Computed values

amorphous SnO2, Si on Sn's site, mean over sites, Fermi level at the valence band's top, against Si and grey Sn by r2SCAN meta-GGA (remark: the same calculation in HSE06 failed its lab check; a learned potential made the glass; only 1 of 6 sites gave a value) -> formation energy (charge -1) -0.20 eV